DFT results

compound; space group; case; theory; remark; result
Ba2CuGa3Al4; P-4m2; -; r2SCAN meta-GGA; -; "unscreened plasma energy of free electrons 3.68 eV; least unscreened plasma energy over polarisations 2.45 eV; lowest plasmon 12.05 eV; sunlight absorbed by an opaque piece 42 %; daylight through a 10 nm film 18 %; width of hyperbolic range 0.00 eV"
TiTaCo2; P4/mmm; -; r2SCAN meta-GGA; -; calculated band gap 0.00 eV
monolayer PbI2 on Au(110); -; -; r²SCAN+rVV10; -; "unrelaxed work of separation 0.460 J/m²; spacing 2.68 Å; work function of the contact 5.05 eV; change of vacuum level on adding the sheet -0.716 eV"
NbFeB; P-62m; -; r2SCAN meta-GGA; -; bulk modulus 238 GPa
Rb3SiTe3; C2/m; -; DFT (PBEsol); -; formation energy -0.80 eV/atom
Mg2Pd; I4/mcm; -; r2SCAN meta-GGA; -; "elastic constant (C11) 98.3 GPa; elastic constant (C12) 66.0 GPa; elastic constant (C13) 32.9 GPa; elastic constant (C33) 141 GPa; elastic constant (C44) 28.6 GPa; elastic constant (C66) 42.7 GPa"
NiRuSb6; C2/m; 99Ru Mössbauer parameters; r2SCAN meta-GGA; -; "isomer shift against Ru metal (Ru) -0.45 mm/s; quadrupole coupling (Ru) -0.19 mm/s; field gradient Vzz (Ru) -2.41 ×10²¹ V/m²; field gradient's asymmetry (Ru) 0.06"
bismuth tungstate; Cmc21; holes in the valence band; r²SCAN+SOC; -; "highest power factor over relaxation time (300 K) 17 ×10¹⁰ W/(m K² s); highest power factor over relaxation time (600 K) 34 ×10¹⁰ W/(m K² s); highest power factor over relaxation time (900 K) 39 ×10¹⁰ W/(m K² s)"
Ba3Si2As4; C2/c; -; HSE06 with spin-orbit coupling where it matters, over all directions; -; electron effective mass 0.41 m_e
Zr2PdPtCu2In2; P-4m2; -; r2SCAN meta-GGA; -; "shear modulus 40.9 GPa; Young's modulus 112 GPa; Poisson ratio 0.37; density 10.2 g/cm³; hydrostatic bulk modulus 147 GPa; universal anisotropy index 2.6"
Sr2RuZnO6; C2/m; point defect Na_{Sr}, 1 of 8 replaced; HSE06 hybrid DFT; -; "net spin moment of the cell 7 μB; largest spin moment on one atom 1.157 μB"
BaLa2Se4; I-42d; -; HSE06 hybrid DFT; -; magnetic moment 0.00 μB/atom
CaHgGe; P63mc; -; r2SCAN meta-GGA; -; "electrons per atom (filled shells, Hg 5d) 9.9; band centre from the Fermi level (filled shells, Hg 5d) -8.36 eV; electrons per atom (filled shells, Ge 4s) 1.7; band centre from the Fermi level (filled shells, Ge 4s) -8.96 eV; electrons per atom (filled shells, Ge 4p) 4.0; band centre from the Fermi level (filled shells, Ge 4p) -2.81 eV"
CsZnScS3; Cmcm; -; DFT (PBEsol); -; density 3.89 g/cm³
BaSrMo2O6; I4/mmm; -; HSE06 hybrid DFT; -; sizes of the largest moments within atomic spheres (Mo) 0.94 μB
K2Na2SSe; P4mm; point defect As_{S}, 1 of 4 replaced; r2SCAN meta-GGA; doubtful: differences from other cells or methods may come from unequal k-meshes, smearings or other settings; largest spin moment on one atom 0.567 μB
Sr2MgZn4Sn3; P-4m2; -; r2SCAN meta-GGA; -; "plasma frequency 3.67 eV; rms Fermi velocity 6.86 ×10⁵ m/s; resistivity times mean free path 27.1 ×10⁻¹⁶ Ω m²; lowest plasma frequency 1.68 eV; highest plasma frequency 4.34 eV; resistivity times mean free path along best axis 19.9 ×10⁻¹⁶ Ω m²"
I-gold(I) bromide; I41/amd; -; r²SCAN+rVV10; -; "mean Bader charge (Au) 0.20 e; mean Bader charge (Br) -0.20 e"
Pd3PtAg2S6; P-3m1; -; DFT (PBEsol); -; volume 17.8 Å³/atom
Mg2CoRuP2; Ibam; -; r2SCAN meta-GGA; -; magnetic moment 0.00 μB/atom
MgNiRuGe; F-43m; -; r2SCAN meta-GGA; -; "states at the Fermi level per eV per atom of its element (Ni 3d) 0.59; states at the Fermi level per eV per atom of its element (Ru 4d) 0.76; states at the Fermi level per eV per atom of its element (Ge 4s) 0.021; states at the Fermi level per eV per atom of its element (Ge 4p) 0.26"
CsYIn2I4Br2; P1; [001] axis strained uniaxially by +1%; DFT (PBEsol); -; "lowest optical phonon at the zone centre (negative if imaginary) 24.27 cm⁻¹; mean electronic relative permittivity 4.441; long-wavelength refractive index (mean over directions) 2.107"
C13H13N5O; P-1; -; r²SCAN+rVV10 shifted to the HSE06 gap; -; "onset of direct absorption at 1 per μm 4.30 eV; calculated onset above band gap 0.05 eV; onset of direct absorption at 10 per μm 4.32 eV; direct absorption at 589 nm 0.00 per μm; efficiency of an ideal solar cell 0.5 μm thick by direct absorption 0.0 %"
Pb2HgUO8; Pmmm; (2 1 0) facet; r2SCAN meta-GGA; -; surface energy 0.81 J/m2